Computed values

Compound & Space group & System & measured & Functional & Remark & Result \\
\hline
cubic AgCs$_{2}$SbCl$_{6}$ & - & +1.2% (111) biaxial strain & - & WC & - & hole mass (harmonic mean over directions) 0.354 m_e; energy relative to the unstrained cell 1.017 meV/atom; mean in-plane stress, positive in tension 0.449 GPa \\
antifluorite K$_{2}$Se & Fm$\bar{3}$m, no. 225 & - & density 2.29 g/cm³, cohesive energy 175 kcal/mol (298 K) & DFT-PBE & - & density 2.25 g/cm³; energy above competing phases -185 meV/atom; cohesive energy 2.56 eV/atom \\
Mn4FeRh & P4/mmm & - & - & DFT-r2SCAN & the magnetic order is undecided & largest atomic moment 3.83 μB; magnetisation 0.33 T; size of the spin polarisation at Fermi level 7 %; lead of parallel spins over the best other order -218.5 meV per magnetic atom \\
Ni$_{4}$CuO$_{8}$ & C2/m, no. 12 & - & - & r2SCAN+U & - & volume 10.2 Å³ per atom \\
Li$_{4}$SiS$_{4}$ & Pnma, no. 62 & - & - & DFT-HSE06 & - & calculated least direct gap 4.39 eV \\
Gd2SnS2Br4 & P-3m1 & - & - & r2SCAN+rVV10 & - & volume 30.4 Å³ per atom \\
SrCs$_{2}$H$_{4}$ & I4/mmm, no. 139 & - & - & DD-RSH-CAM with spin-orbit coupling & - & calculated band gap 5.44 eV \\
Li & Im$\bar{3}$m, no. 229 & -3% (001) biaxial strain & unstrained Li (Im-3m): resistivity 8.47 μΩ cm (273 K) & DFT-r2SCAN & - & resistivity at 300 K 9.9 μΩ cm \\